DFT results

## Mg3Pt2ZnSi2 [P3m1]
r2SCAN+rVV10 results
unit-cell volume (8 atoms): 129.5 Å³

## Cd1 Mg1 Te4 Zn2 [R3m]
r2SCAN-L results
unit-cell volume (hexagonal axes): 757.7 Å³
number of formula units Z: 3
volume per atom: 31.57 Å³

## As1 Ga3 P2 [P3m1]
DFT-PBEsol results
unit-cell volume (6 atoms): 125.5 Å³

## MgZr2N3 [P-3m1]
DFT-r2SCAN results
unit-cell volume: 69.90 Å³
number of atoms in the cell: 6

## Al1 Cd1 S1 Sb1 [R3m]
DFT-r2SCAN results
unit-cell volume (hexagonal axes): 329.0 Å³
number of atoms in the cell: 12

## Mn1 O5 V2 [P1̄]
r2SCAN+U results
unit-cell volume: 195.2 Å³
number of atoms in the cell: 16

## Al2PAs [P-4m2]
GFN1-xTB (tight binding) results
unit-cell volume (4 atoms): 85.74 Å³

## Ba1 Br5 Rb2 Tl1 [Cmc2₁]
r2SCAN+rVV10 results
unit-cell volume: 1444 Å³
number of atoms in the cell: 36

## Bi1 Zn2 [P6₃/mmc]
PET-OMAD-S (machine-learned potential) results
unit-cell volume (6 atoms): 125.4 Å³

## Mg2ZnAs2 [P3m1]
PET-OMat-S (machine-learned potential) results
unit-cell volume (Z = 1): 102.8 Å³
volume per atom: 20.55 Å³

## Ag1 Al7 In8 O24 [P6̄m2]
r2SCANh results
unit-cell volume: 440.4 Å³
number of atoms in the cell: 40
volume per atom: 11.01 Å³

## Al3 Pt4 Y2 Zn1 [P4̄m2]
DFT-r2SCAN results
unit-cell volume (Z = 1): 181.3 Å³
volume per atom: 18.13 Å³

## F1 Sb1 Sr2 [P4/mmm]
SevenNet-0 (machine-learned potential) results
unit-cell volume (Z = 1): 120.2 Å³

## wurtzite ZnTe
DFT-r2SCAN results
unit-cell volume: 114.3 Å³
number of formula units Z: 2

## MgCdGe2As4 [I-4]
DFT (LDA) results
unit-cell volume: 390.7 Å³
number of formula units Z: 2
volume per atom: 24.42 Å³

## C7 Hf3 Nb2 Ti2 [Imm2]
rSCAN results
unit-cell volume: 319.1 Å³
number of atoms in the cell: 28
volume per atom: 11.40 Å³

## Ba1 Mg1 Te2 [I4/mcm]
r2SCAN+rVV10 results
unit-cell volume: 527.2 Å³
number of atoms in the cell: 16

## hcp Pt [P6₃/mmc]
MEAM (force field) results
unit-cell volume: 30.10 Å³
number of atoms in the cell: 2

## Ba1 Fe2 Na1 O6 [R3̄m]
r2SCAN+U results
unit-cell volume (hexagonal axes, Z = 6): 737.4 Å³
volume per atom: 12.29 Å³

## Cl6 Co1 Cu1 Rb2 [C2/m]
r2SCAN+U results
unit-cell volume: 486.6 Å³
number of atoms in the cell: 20
volume per atom: 24.33 Å³

## Bi1 K3 Mg2 O6 [C2/m]
DFT-PBEsol results
unit-cell volume: 326.1 Å³
number of formula units Z: 2

## Be1 Te4 Zn3 [R3m]
DFT-PBEsol results
unit-cell volume (hexagonal axes, 24 atoms): 634.6 Å³

## I3 Zr1 [P6₃/mcm]
r2SCAN+D4 results
unit-cell volume (Z = 2): 313.6 Å³

## zinc-blende HgTe
AM05 results
unit-cell volume (Z = 4): 280.4 Å³

## Ge1 O3 Zr1 [Pm3̄m]
DFT-PBEsol results
unit-cell volume (Z = 1): 68.46 Å³

## Ca2ZrTiO6 [P4/mmm]
SevenNet-0 (machine-learned potential) results
unit-cell volume: 131.8 Å³
number of formula units Z: 1

## δ-RbPbI₃
r2SCAN+rVV10 results
unit-cell volume (20 atoms): 846.6 Å³

## Sr4 Te3 [R3̄m]
r2SCAN-L results
unit-cell volume (hexagonal axes): 860.5 Å³
number of atoms in the cell: 21
volume per atom: 40.97 Å³

## Co1 Fe1 K1 O8 P2 [P2₁/c]
r2SCAN+U results
unit-cell volume (Z = 4): 673.4 Å³

## KTh2Te3 [P-3m1]
DFT-r2SCAN results
unit-cell volume (Z = 1): 211.3 Å³

## Ba1 O6 P2 [P3̄1m]
DFT-r2SCAN results
unit-cell volume: 106.0 Å³
number of formula units Z: 1
volume per atom: 11.78 Å³

## zinc-blende CdTe [F4̄3m]
HSE06+D3 results
unit-cell volume (8 atoms): 267.9 Å³